Compound & Symmetry & Case & Theory & Remark & Result \\
\hline
hexagonal La2O2S & P-3m1 & neutral La vacancy, La-rich & r2SCAN & - & unrelaxed formation energy 14.07 eV; change of net moment 1 μB \\
La₂SiO₄Se & Pbcm, orthorhombic & neutral O vacancy, 8e site (0.23, 0.58, 0.03), under O-rich conditions & r2SCAN & - & unrelaxed formation energy 6.21 eV; change of net moment 0.0 μB \\
BaFe₂P₂ & I4/mmm, tetragonal & neutral P vacancy, P-rich chemical potentials & r2SCAN & - & unrelaxed formation energy 3.86 eV; change of net moment 0.0 μB \\
weberite Na₂CuGaF₇ & - & neutral Na vacancy, 4e site (0, 0.23, 0.25), under Na-rich conditions & r2SCAN & - & unrelaxed formation energy 5.11 eV \\
Ba₂Cr₃As₂O₂ & I4/mmm, tetragonal & neutral O vacancy, O-rich chemical potentials & r2SCAN & - & unrelaxed formation energy 5.68 eV; change of net moment 1.3 μB \\
Pb₃SnTe₄ & P4/mmm, tetragonal & neutral Te vacancy, Wyck. 1d, frac. coords [0.5, 0.5, 0.5], Te-rich regime & r2SCAN+rVV10 & - & unrelaxed formation energy 2.62 eV; change of net moment 0.0 μB \\
Ca₃InP₃ & Pnma, orthorhombic & neutral P vacancy, Wyckoff 4c, x = 0.05, y = 0.25, z = 0.37, phosphorus-rich & r2SCAN & - & unrelaxed formation energy 2.93 eV \\
Ba4HfTi3O12 & I4mm & neutral O vacancy, site 4b at 0 0.5 0.02, O-rich & r2SCAN & Another defect let the crystal relax to a form that is 4 meV per atom lower, so the crystal is unstable at 0 K, and these numbers are for the undistorted form & unrelaxed formation energy 6.48 eV; change of net moment 0.0 μB \\